First-principles data

MgCuAu3 (C2/c, monoclinic) by r2SCAN meta-GGA -> modulus of the copper nuclear quadrupole coupling e²Qq/h 7.45 MHz, highest Cu NQR frequency 3.88 MHz
Nb2NiPd (P4/mmm) by r2SCAN meta-GGA -> modulus of the nickel nuclear quadrupole coupling e²Qq/h 7.84 MHz, highest Ni NQR frequency 3.92 MHz, palladium electric field gradient (V_zz) -0.26 ×10²¹ V/m², asymmetry parameter η of the Pd EFG tensor 0.00, modulus of the palladium nuclear quadrupole coupling e²Qq/h 4.08 MHz, highest Pd NQR frequency 1.22 MHz
CaTi2O2(PO4)2 (Fdd2) by r2SCAN meta-GGA -> modulus of the titanium nuclear quadrupole coupling e²Qq/h 84.6 MHz, highest Ti NQR frequency 18.0 MHz, phosphorus electric field gradient (V_zz) 1.20 ×10²¹ V/m², asymmetry parameter η of the P EFG tensor 0.20
SrBi2O4 (I41, tetragonal) by r2SCAN meta-GGA -> modulus of the bismuth nuclear quadrupole coupling e²Qq/h 588 MHz, highest Bi NQR frequency 97.7 MHz
Hf2Zr3Sb3 (P63/mcm) by r2SCAN meta-GGA -> modulus of the zirconium nuclear quadrupole coupling e²Qq/h 13.2 MHz, highest Zr NQR frequency 3.93 MHz, antimony electric field gradient (V_zz) 6.79 ×10²¹ V/m², asymmetry parameter η of the Sb EFG tensor 0.45, modulus of the antimony nuclear quadrupole coupling e²Qq/h 89.1 MHz, highest Sb NQR frequency 25.8 MHz
TaNbVRh (P4mm, tetragonal) by r2SCAN meta-GGA -> modulus of the niobium nuclear quadrupole coupling e²Qq/h 1.69 MHz, highest Nb NQR frequency 0.281 MHz, vanadium electric field gradient (V_zz) 3.94 ×10²¹ V/m², asymmetry parameter η of the V EFG tensor 0.00, modulus of the vanadium nuclear quadrupole coupling e²Qq/h 4.96 MHz, highest V NQR frequency 1.06 MHz
Hf2ZrInB (P4/mmm) by r2SCAN meta-GGA -> modulus of the zirconium nuclear quadrupole coupling e²Qq/h 107 MHz, highest Zr NQR frequency 32.0 MHz, indium electric field gradient (V_zz) 1.03 ×10²¹ V/m², asymmetry parameter η of the In EFG tensor 0.00, modulus of the indium nuclear quadrupole coupling e²Qq/h 19.3 MHz, highest In NQR frequency 3.22 MHz
K3NaRu2O8 (C2/c, monoclinic) by r2SCAN meta-GGA -> modulus of the ruthenium nuclear quadrupole coupling e²Qq/h 25.1 MHz, highest Ru NQR frequency 6.79 MHz
ordered Zr0.5Ti0.5Co (P4/mmm, tetragonal) by r2SCAN meta-GGA -> modulus of the titanium nuclear quadrupole coupling e²Qq/h 3.05 MHz, highest Ti NQR frequency 0.655 MHz, cobalt electric field gradient (V_zz) -0.19 ×10²¹ V/m², asymmetry parameter η of the Co EFG tensor 0.00, modulus of the cobalt nuclear quadrupole coupling e²Qq/h 1.98 MHz, highest Co NQR frequency 0.424 MHz
Sr2Ag3Zn4Ga (P-4m2, tetragonal) by r2SCAN meta-GGA -> modulus of the gallium nuclear quadrupole coupling e²Qq/h 12.0 MHz, highest Ga NQR frequency 6.02 MHz
pyrochlore Lu2Mn2O7 by r²SCAN+U -> modulus of the manganese nuclear quadrupole coupling e²Qq/h 22.6 MHz, highest Mn NQR frequency 6.77 MHz
NbPd14In (P4/mmm, tetragonal) by r2SCAN meta-GGA -> modulus of the indium nuclear quadrupole coupling e²Qq/h 16.8 MHz, highest In NQR frequency 2.80 MHz
MgSi(BO3)2 (R-3, rhombohedral) by r2SCAN meta-GGA -> modulus of the oxygen nuclear quadrupole coupling e²Qq/h 5.22 MHz, highest O NQR frequency 1.41 MHz
LaScSi3 (Cmcm, orthorhombic) by r2SCAN meta-GGA -> modulus of the scandium nuclear quadrupole coupling e²Qq/h 8.00 MHz, highest Sc NQR frequency 1.67 MHz
Sn3Sb2As (I4/mmm, tetragonal) by r²SCAN+rVV10 -> modulus of the arsenic nuclear quadrupole coupling e²Qq/h 21.5 MHz, highest As NQR frequency 10.7 MHz
Sr2Pd6GaGe (C2/m, monoclinic) by r2SCAN meta-GGA -> modulus of the gallium nuclear quadrupole coupling e²Qq/h 55.1 MHz, highest Ga NQR frequency 27.6 MHz, germanium electric field gradient (V_zz) -12.7 ×10²¹ V/m², asymmetry parameter η of the Ge EFG tensor 0.11, modulus of the germanium nuclear quadrupole coupling e²Qq/h 60.4 MHz, highest Ge NQR frequency 10.1 MHz
BaCaAu2Sn2 (P-3m1) by r2SCAN meta-GGA -> modulus of the calcium nuclear quadrupole coupling e²Qq/h 1.41 MHz, highest Ca NQR frequency 0.302 MHz, tin electric field gradient (V_zz) 15.0 ×10²¹ V/m², asymmetry parameter η of the Sn EFG tensor 0.00
Ti8C4ON3 (R-3m, rhombohedral) by r2SCAN meta-GGA -> modulus of the nitrogen nuclear quadrupole coupling e²Qq/h 0.150 MHz, highest N NQR frequency 0.133 MHz
Pd2Pt3Zn2 (C2/m, monoclinic) by r2SCAN meta-GGA -> modulus of the zinc nuclear quadrupole coupling e²Qq/h 7.25 MHz, highest Zn NQR frequency 2.10 MHz
RbCu2IBr2 (P21/m) by r²SCAN+rVV10 -> modulus of the copper nuclear quadrupole coupling e²Qq/h 11.2 MHz, highest Cu NQR frequency 6.07 MHz, iodine electric field gradient (V_zz) 28.3 ×10²¹ V/m², asymmetry parameter η of the I EFG tensor 0.42, modulus of the iodine nuclear quadrupole coupling e²Qq/h 472 MHz, highest I NQR frequency 137 MHz
AcCoTcO6 (P312, trigonal) by r²SCAN+U -> modulus of the oxygen nuclear quadrupole coupling e²Qq/h 2.19 MHz, highest O NQR frequency 0.640 MHz
HfVAu4 (P4/mmm) by r2SCAN meta-GGA -> modulus of the vanadium nuclear quadrupole coupling e²Qq/h 1.80 MHz, highest V NQR frequency 0.378 MHz
MgPd8As2 (Cm, monoclinic) by r2SCAN meta-GGA -> modulus of the arsenic nuclear quadrupole coupling e²Qq/h 42.7 MHz, highest As NQR frequency 22.8 MHz
Nb10Ge6N (P-31m, trigonal) by r2SCAN meta-GGA -> modulus of the nitrogen nuclear quadrupole coupling e²Qq/h 0.045 MHz, highest N NQR frequency 0.033 MHz
La2Pd3GaAl4 (P-4m2, tetragonal) by r2SCAN meta-GGA -> modulus of the gallium nuclear quadrupole coupling e²Qq/h 31.1 MHz, highest Ga NQR frequency 15.6 MHz
HfCoGa (P-62m) by r2SCAN meta-GGA -> modulus of the gallium nuclear quadrupole coupling e²Qq/h 17.4 MHz, highest Ga NQR frequency 8.87 MHz
NiCu2Zn6 (P-3m1, trigonal) by r2SCAN meta-GGA -> modulus of the copper nuclear quadrupole coupling e²Qq/h 0.367 MHz, highest Cu NQR frequency 0.183 MHz
Na3Sr(BO3)2 (P-3m1, trigonal) by r2SCAN meta-GGA -> modulus of the boron nuclear quadrupole coupling e²Qq/h 2.68 MHz, highest B NQR frequency 1.34 MHz, oxygen electric field gradient (V_zz) -1.84 ×10²¹ V/m², asymmetry parameter η of the O EFG tensor 0.63, modulus of the oxygen nuclear quadrupole coupling e²Qq/h 1.14 MHz, highest O NQR frequency 0.320 MHz
Ni5GaB2 (Immm, orthorhombic) by r2SCAN meta-GGA -> modulus of the boron nuclear quadrupole coupling e²Qq/h 0.307 MHz, highest B NQR frequency 0.155 MHz
CsAlP2SeS6 (C2, monoclinic) by r²SCAN+rVV10 -> modulus of the aluminum nuclear quadrupole coupling e²Qq/h 2.14 MHz, highest Al NQR frequency 0.629 MHz, phosphorus electric field gradient (V_zz) 2.25 ×10²¹ V/m², asymmetry parameter η of the P EFG tensor 0.27, selenium electric field gradient (V_zz) -48.7 ×10²¹ V/m², asymmetry parameter η of the Se EFG tensor 0.44
CsCuPuTe3 (Cmcm) by r²SCAN+rVV10 -> modulus of the copper nuclear quadrupole coupling e²Qq/h 0.779 MHz, highest Cu NQR frequency 0.399 MHz
Hf2ZrIn (P4/mmm, tetragonal) by r2SCAN meta-GGA -> modulus of the zirconium nuclear quadrupole coupling e²Qq/h 16.9 MHz, highest Zr NQR frequency 5.06 MHz, indium electric field gradient (V_zz) 0.85 ×10²¹ V/m², asymmetry parameter η of the In EFG tensor 0.00, modulus of the indium nuclear quadrupole coupling e²Qq/h 15.8 MHz, highest In NQR frequency 2.63 MHz